First-principles data

According to r²SCAN, Na3BaSrN [P21/m] has a formation energy of -0.31 eV per atom.

According to r²SCAN, MgNi2H6 [P6/mmm] has a formation energy of -0.05 eV per atom.

At the PBE level, vanadium trichloride [R-3] shows a formation energy of -1.30 eV per atom. In the lab, VCl3 (hexagonal, R-3) shows a formation enthalpy of -581.2 kJ/mol, or -1.506 eV/atom (298 K).

At the PBE level, Ag2InSn [P4/mmm] shows a formation energy of 0.05 eV per atom.

According to r2SCAN+rVV10, Ba2TiSnO6 [Fm-3m] has a formation energy of -3.03 eV per atom.

According to r²SCAN, SrMgHgSn [F-43m] has a formation energy of -0.46 eV per atom.

According to r²SCAN, SrHgSn [P6_3mc] has a formation energy of -0.64 eV per atom.

According to PBE, TbMg6 [R-3m] has a formation energy of -0.03 eV per atom.

According to r²SCAN, ferrous orthotitanate [Imma] has a formation energy of -2.15 eV per atom. As measured, Fe2TiO4 (ulvöspinel, Fd-3m) has a formation enthalpy of -1493.8 kJ/mol (298.15 K).

According to r²SCAN, Mo2CoP3 [P63/mmc] has a formation energy of -0.65 eV per atom.

At the PBEsol level, Hf3ScN4 [Pm-3m] shows a formation energy of -2.06 eV per atom.

At the MACE-MPA-0 (machine-learned potential) level, TaNbN2 [P4/mmm] shows a formation energy of -0.91 eV per atom.

According to r²SCAN, YPd2In [P6_3/mmc] has a formation energy of -0.88 eV per atom.

At the WC level, a freestanding sheet of TiPtSeS2Te (remark: doubtful: it includes the strain energy of another functional's geometry) shows a formation energy of -0.72 eV per atom.

According to PBEsol, TlCuMgSe2 [Cccm] has a formation energy of -0.56 eV per atom.

At the r²SCAN level, CaFeZnAs2 [P2_1/c] shows a formation energy of -0.66 eV per atom.

At the r²SCAN level, K3Au4 [R-3m] shows a formation energy of -0.34 eV per atom.

At the r²SCAN level, Na2MgSe2 [Pbcn] shows a formation energy of -1.35 eV per atom.

At the PET-OMat-S (machine-learned potential) level, Hf3ZrN4 [Pm-3m] shows a formation energy of -1.81 eV per atom.

At the PET-OMat-S (machine-learned potential) level, TiVCN [P3m1] shows a formation energy of -0.78 eV per atom.

At the r²SCAN level, CeMnSbO [P4/nmm] shows a formation energy of -1.96 eV per atom.

According to r²SCAN, Li3Mn2BeP3 [Cm] has a formation energy of -0.68 eV per atom.

At the r²SCAN level, MgTiN2 [R-3m] shows a formation energy of -1.56 eV per atom.

At the r²SCAN level, CuAlO2 [Fd-3m] shows a formation energy of -1.89 eV per atom.